Calculated properties

DFT-PBE run on MoSi2-type Ti2Pd (I4/mmm) finished: unit cell volume (Z = 2) = 96.96 Å³
DFT-PBEsol run on tetragonal Ba2ZrNbO6 (P4/mmm) finished: unit cell volume (10 atoms) = 141.6 Å³
DFT-r2SCAN run on cubic TiCrRuSi (F-43m) finished: unit cell volume (Z = 4) = 210.6 Å³, volume per atom = 13.16 Å³
rigid-ion Morse (force field) run on trigonal SrCaO2 (P-3m1) finished: unit cell volume = 245.5 Å³, number of formula units Z = 4
DFT-r2SCAN run on monoclinic PdAu2Pb2 (C2/c) finished: unit cell volume = 429.6 Å³, number of formula units Z = 4, volume per atom = 21.48 Å³
DFT-HSE06 run on orthorhombic SrPdRuGe2 (F222) finished: unit cell volume = 384.2 Å³, number of atoms in the cell = 20, volume per atom = 19.21 Å³
r2SCAN+rVV10 run on orthorhombic TlLuSb2O8 (Imm2) finished: unit cell volume (24 atoms) = 307.2 Å³, volume per atom = 12.80 Å³
MACE-MPA-0 (machine-learned potential) run on tetragonal Co4GeSi (P4/mmm) finished: unit cell volume (6 atoms) = 76.88 Å³, volume per atom = 12.81 Å³
PET-MAD-S 1.6 (machine-learned potential) run on monoclinic Ca2WN2 (C2/m) finished: unit cell volume (20 atoms) = 325.9 Å³
PET-OMat-S (machine-learned potential) run on C40 vanadium disilicide finished: unit cell volume (Z = 3) = 115.3 Å³, volume per atom = 12.81 Å³
SevenNet-l3i5 (machine-learned potential) run on B2 MgSc finished: unit cell volume = 46.48 Å³, number of formula units Z = 1, volume per atom = 23.24 Å³
DFT-r2SCAN run on rhombohedral Sc2GeSe (R-3m) finished: unit cell volume (hexagonal axes) = 251.6 Å³, number of atoms in the cell = 12, volume per atom = 20.97 Å³
DFT-PBE run on rhombohedral LuAlO3 (LuAP) (R3c) finished: unit cell volume (hexagonal axes) = 309.4 Å³, number of atoms in the cell = 30
DFT-HSE06 run on orthorhombic CsAuS (Cmcm) finished: unit cell volume = 424.1 Å³, number of formula units Z = 4, volume per atom = 35.34 Å³
DFT-PBEsol run on orthorhombic Li2SO4 (lithium sulfate) (Cmcm) finished: unit cell volume (28 atoms) = 271.5 Å³, volume per atom = 9.697 Å³
DFT-r2SCAN run on PdAuSnSb (P3m1) finished: unit cell volume = 87.06 Å³, number of formula units Z = 1
r2SCAN+rVV10 run on tetragonal CuInGeSe4 (I-4) finished: unit cell volume = 351.8 Å³, number of formula units Z = 2
PET-OMat-S (machine-learned potential) run on wurtzite aluminum nitride finished: unit cell volume (4 atoms) = 42.53 Å³, volume per atom = 10.63 Å³
DFT-PBEsol run on cubic ZnNi3S4 (P-43m) finished: unit cell volume (8 atoms) = 125.7 Å³
r2SCAN+rVV10 run on monoclinic Cs2Ca2US6 (C2/m) finished: unit cell volume (22 atoms) = 679.8 Å³, volume per atom = 30.90 Å³
r2SCAN+rVV10 run on RbTlCu2Cl4 (I222) finished: unit cell volume (Z = 2) = 423.7 Å³
DFT (LDA) run on rhombohedral WSeTe (R3m) finished: unit cell volume (hexagonal axes, Z = 3) = 197.3 Å³
DFT-PBEsol run on monoclinic K2TiBr4I2 (C2/m) finished: unit cell volume (Z = 2) = 597.0 Å³, volume per atom = 33.17 Å³
DFT-r2SCAN run on tetragonal Ti2Ni2Sn (P4/mbm) finished: unit cell volume = 147.3 Å³, number of formula units Z = 2, volume per atom = 14.73 Å³